First-principles data

At the hybrid DFT (HSE06) level, SrZn2O3 in Immm shows a calculated minimum direct band gap of 3.65 eV and a calculated SOC-corrected band gap of 2.99 eV. At the r2SCAN shifted to the HSE06 gap level, Na2FeS2 in Ibam shows a refractive index extrapolated to infinite wavelength of 2.19, a high-frequency dielectric constant ε∞ of 4.78, a RI at 589 nm of 2.45, a double refraction at long wavelengths of 0.406, an optical anisotropy Δn (589 nm) of 0.817 and a direct absorption onset at α = 1 μm⁻¹ of 2.54 eV. According to r2SCAN+rVV10, BiGeTe3 in P-31m (300 K) has a phonon thermal conductivity in the a direction inside one 100 nm grain of 1.7 W/m·K, a lattice thermal conductivity along the b axis within a single 100 nm grain of 1.7 W/m·K and an intragranular κ_lat along the c axis (grain size 100 nm) of 0.54 W/m·K. At the hybrid DFT (HSE06) level, Sb2SeBr in R-3m shows a calculated energy gap of 0.21 eV. At the DFT (r2SCAN) level, Ga2BiP in I-42d shows a volume per atom of 25.3 Å3/atom. At the r2SCAN+rVV10 level, orthorhombic PtSi(100) grown on cubic V3Sn(111) shows an ideal work of separation of 4.68 J/m^2, a minimum interfacial distance of 2.36 Å and a Φ(PtSi) − Φ(V3Sn) of 1.13 eV. At the MVS level, InAlMo2O8 in P-3m1 (remark: doubtful) shows a hole effective mass mh* harmonically averaged over directions of 3.790 m0. According to DFT (r2SCAN), the (0 0 1) surface plane of MoSb2O6 in P-1 (terminated by 4 O over 4 Sb) has a surface energy of 0.37 J/m^2. At the DFT (r2SCAN) level, UFe4P12 in Im-3 shows a ratio of bulk to shear moduli (K/G) of 1.30, a compressional wave velocity of 7.63 km s⁻¹, a transverse acoustic velocity of 4.70 km s⁻¹, a mean sound velocity vm of 5.19 km s⁻¹, a Debye temperature θD of 646 K and a minimum lattice thermal conductivity of 1.7 W/m·K. At the hybrid DFT (HSE06) level, BaHOBr in P63mc (remark: doubtful: two programs disagree under PBEsol) shows a hole effective mass mh* harmonically averaged over directions of 2.038 m0. According to DFT (r2SCAN), CsHO in Cmc21 (biaxially strained by -3% in the (001) plane) has a lowest q = 0 optical phonon frequency ν_opt (minus sign if imaginary) of 61.09 1/cm, an average ε∞ of 2.816 and an isotropically averaged refractive index n(λ → ∞) of 1.678. According to r2SCAN+rVV10 shifted to the HSE06 gap, GdI3 in C2/m has a refractive index extrapolated to infinite wavelength of 2.05, a high-frequency dielectric constant ε∞ of 4.21, a RI at 589 nm of 2.13, a double refraction at long wavelengths of 0.032, an optical anisotropy Δn (589 nm) of 0.042 and an Abbe no. of 17. According to DFT (r2SCAN), CeMg2Si2 in P4/mmm has an electric field gradient Vzz at Mg of 0.56 ×10²¹ V/m², a Mg quadrupolar asymmetry parameter ηQ of 0.41, an absolute value of the nuclear quadrupole coupling constant of magnesium of 2.69 MHz, a maximum magnesium nuclear quadrupole resonance (NQR) frequency of 0.782 MHz, an electric field gradient Vzz at Si of 1.07 ×10²¹ V/m² and a Si quadrupolar asymmetry parameter ηQ of 0.01. According to r2SCAN+U, Ni3Cr10O18 in P-3 has an incompressibility of 221 GPa. At the DFT (r2SCAN) level, MgZr2Cu6 in P6/mmm shows a volume per atom of 14.9 Å3/atom. At the DFT (r2SCAN) level, Sr3Co4Sn4 in I-43m shows an absolute value of the nuclear quadrupole coupling constant of cobalt of 37.0 MHz, a maximum cobalt nuclear quadrupole resonance (NQR) frequency of 7.65 MHz, an electric field gradient Vzz at Sn of -17.1 ×10²¹ V/m² and a Sn quadrupolar asymmetry parameter ηQ of 0.00. At the DFT (r2SCAN) level, Pd6Au5Al in Immm (remark: metallic, and in good metals electrons carry most of the heat) shows a ratio of bulk to shear moduli (K/G) of 4.91, a compressional wave velocity of 3.82 km s⁻¹, a transverse acoustic velocity of 1.53 km s⁻¹, a mean sound velocity vm of 1.73 km s⁻¹, a Debye temperature θD of 205 K and a minimum lattice thermal conductivity of 0.60 W/m·K. At the r2SCAN with HSE06 band edges level, As on Se's site in Be2TeSe in I-42d (in the growth that favours it most) shows a formation energy for EF in the middle of the band gap of 0.10 eV. According to DFT (r2SCAN), LaGe3N5 in P212121 has an E_form of -0.57 eV per atom. According to r2SCAN+rVV10 with HSE06 band edges, the cubic CuI(110)/tetragonal CdSiAs2(101) interface has a hole barrier from CuI into CdSiAs2 of -0.502 eV and an electron barrier from CdSiAs2 into CuI of 0.600 eV. According to DFT (r2SCAN), HfZrSi in Ima2 has an elastic constant C44 of 90.0 GPa, an elastic constant C55 of 123 GPa and an elastic constant C66 of 123 GPa. According to DFT (r2SCAN), Mg2TiIr5B2 in P4/mbm has a density of states at the Fermi level of 0.21 per eV per atom. According to DFT-PBEsol, BaCd3Se4 in P63/mmc (on the lattice of BaCa3Se4) has a calculated Eg (direct) of 0.429 eV. According to hybrid DFT (HSE06), the (0 1 0) surface plane of Mg2ScSn3 in Cmmm (t_film = 21.4 Å) has a work function φ of 3.80 eV.